* AlAu4Ag2Ca [No. 166]: r2SCAN (remark: metallic, and in good metals electrons carry most of the heat) Pugh ratio (K/G) 8.52, longitudinal wave velocity 3.07 km s⁻¹, transverse sound velocity 0.98 km s⁻¹, v_m 1.11 km s⁻¹, θ_D 126 K, amorphous limit of the lattice thermal conductivity 0.40 W/(m·K)